{"compound": "Ni3RhGe4", "space_group": "Pm", "method": "r2SCAN", "unit cell volume (Z = 1) [Å³]": 110.4, "volume per atom [Å³]": 13.80}
{"compound": "thallium hafnium selenide Tl2HfSe3", "space_group": "P21/m", "method": "r2SCAN+rVV10", "unit cell volume (12 atoms) [Å³]": 333.1}
{"compound": "MgB2Cl8", "space_group": "P-3m1", "method": "PBE+D3(BJ)", "unit cell volume [Å³]": 272.0, "number of atoms in the cell": 11, "volume per atom [Å³]": 24.73}
{"compound": "calcium copper oxide Ca2Cu2O5", "space_group": "Pna21", "method": "r2SCAN", "unit cell volume (36 atoms) [Å³]": 462.6, "volume per atom [Å³]": 12.85}
{"compound": "SiWO5", "space_group": "I4mm", "method": "MACE-MPA-0 (machine-learned potential)", "unit cell volume [Å³]": 214.2, "number of formula units Z": 2, "volume per atom [Å³]": 15.30}
{"compound": "tantalum gallium carbide Ta3GaC", "space_group": "Cmcm", "method": "revTPSS", "unit cell volume (Z = 4) [Å³]": 288.0}
{"compound": "Pt2Ge", "space_group": "P63/mmc", "method": "PBEsol", "unit cell volume [Å³]": 91.72, "number of formula units Z": 2, "volume per atom [Å³]": 15.29}
{"compound": "Ti2V4Pd3 intermetallic", "space_group": "Fmm2", "method": "SevenNet-l3i5 (machine-learned potential)", "unit cell volume (36 atoms) [Å³]": 531.7}
{"compound": "ZrHf5C3N3", "space_group": "Cm", "method": "PBE", "unit cell volume (Z = 2) [Å³]": 292.6}
{"compound": "Pd5B", "space_group": "Cm", "method": "r2SCAN", "unit cell volume [Å³]": 164.4, "number of formula units Z": 2}
{"compound": "titanium niobium vanadium oxide Ti2NbVO8", "space_group": "P2/m", "method": "MACE-MPA-0 (machine-learned potential)", "unit cell volume [Å³]": 135.5, "number of formula units Z": 1}
{"compound": "KNaEuTaO5", "space_group": "P4/nmm", "method": "r2SCAN", "unit cell volume [Å³]": 265.3, "number of formula units Z": 2}
{"compound": "HfPtSe2Te2", "space_group": "Pm", "method": "optB88-vdW", "unit cell volume (6 atoms) [Å³]": 161.8}
{"compound": "lanthanum nickel arsenide LaNiAs", "space_group": "P63/mmc", "method": "OFR2", "unit cell volume [Å³]": 120.2, "number of formula units Z": 2}
{"compound": "Ag2ZnSiSTe3", "space_group": "Cm", "method": "HSE06", "unit cell volume [Å³]": 442.4, "number of formula units Z": 2}
{"compound": "stannite copper zinc tin sulfide", "method": "r2SCAN", "unit cell volume [Å³]": 317.0, "number of formula units Z": 2}
{"compound": "Th2CSb", "space_group": "R-3m", "method": "r2SCAN", "unit cell volume (hexagonal axes) [Å³]": 302.3, "number of atoms in the cell": 12, "volume per atom [Å³]": 25.19}
{"compound": "AlBN2", "space_group": "R3m", "method": "PBEsol", "unit cell volume (hexagonal axes, Z = 3) [Å³]": 98.36}
{"compound": "Pd2NiTe6", "space_group": "P-31m", "method": "BEEF-vdW", "unit cell volume (9 atoms) [Å³]": 229.4, "volume per atom [Å³]": 25.48}
{"compound": "AlCu intermetallic", "space_group": "Pm-3m", "method": "SCAN", "unit cell volume (Z = 1) [Å³]": 25.29}
{"compound": "Sr6Mg16Zn7 intermetallic", "space_group": "Fm-3m", "method": "r2SCAN", "unit cell volume [Å³]": 2839, "number of atoms in the cell": 116}
{"compound": "Ga4N3As", "space_group": "R3m", "method": "PBEsol", "unit cell volume (hexagonal axes) [Å³]": 328.8, "number of atoms in the cell": 24}
{"compound": "MgH(BH4)", "space_group": "P21", "method": "r2SCAN", "unit cell volume (14 atoms) [Å³]": 126.6}
{"compound": "titanium carbide Ti3C", "space_group": "Immm", "method": "r2SCAN", "unit cell volume [Å³]": 116.9, "number of atoms in the cell": 8}
{"compound": "vanadium mononitride (VN)", "space_group": "I4/mmm", "method": "PBEsol", "remark": "doubtful: the cell isn't fully relaxed", "unit cell volume [Å³]": 33.86, "number of formula units Z": 2}
{"compound": "Al5N3PAs", "space_group": "R3m", "method": "PBEsol", "unit cell volume (hexagonal axes) [Å³]": 420.1, "number of atoms in the cell": 30}
{"compound": "NaBiMn2O6", "space_group": "R-3", "method": "r2SCAN", "unit cell volume (hexagonal axes, Z = 6) [Å³]": 789.0}
{"compound": "La3Ni2Sn3 intermetallic", "space_group": "Cmcm", "method": "r2SCAN", "unit cell volume [Å³]": 805.1, "number of atoms in the cell": 32}
{"compound": "ScO2", "space_group": "C2/m", "method": "optPBE-vdW", "unit cell volume [Å³]": 130.3, "number of atoms in the cell": 12}
{"compound": "MgAg2SiS4", "space_group": "Pmn21", "method": "AM05", "unit cell volume (Z = 2) [Å³]": 346.0}
{"compound": "iron palladium selenide FePdSe4", "space_group": "P21/c", "method": "PET-OMat-S (machine-learned potential)", "unit cell volume [Å³]": 218.4, "number of atoms in the cell": 12}
{"compound": "hafnium telluride Hf3Te2", "space_group": "P4/mnc", "method": "optB86b-vdW", "unit cell volume [Å³]": 1298, "number of formula units Z": 10, "volume per atom [Å³]": 25.96}